Simulation summary

PET-OMat-S (machine-learned potential) gives InSnSe₃ (indium tin selenide) (P1̄) an E_f of -0.41 eV/atom.
r2SCAN+SOC gives V3CuAg (Cmcm) an E_f of 0.14 eV/atom.
r2SCAN gives W₃N₂ (tungsten nitride) (R3̄m) an E_f of 0.05 eV/atom.
r2SCAN gives intermetallic LaY₂Pt₉ (R3̄m) an E_f of -1.03 eV/atom.
PBE gives mullite-type Bi₂Ga₄O₉ an E_f of -1.63 eV/atom.
RPA@r2SCAN predicts that 1T-Sc₂CCl₂ has an E_f of -1.79 eV/atom.
r2SCAN predicts that TiFeGe (P-62m) has an E_f of -0.50 eV/atom.
PBEsol predicts that intermetallic V₂Ni (Fmmm) has an E_f of -0.15 eV/atom.
r2SCAN predicts that Ca8CuIn2 (C2/m) has an E_f of -0.26 eV/atom.
PBEsol gives CoPd2Al3 (P-3m1) an E_f of -0.74 eV/atom.
r2SCAN+rVV10 gives Tl2HgAuCl6 (C2/m) an E_f of -0.87 eV/atom.
SCAN gives In₂Te₃ (indium telluride) (Imm2) an E_f of -0.36 eV/atom. As measured, In2Te3 (F-43m) has a formation enthalpy of -191.6 kJ/mol (298.15 K).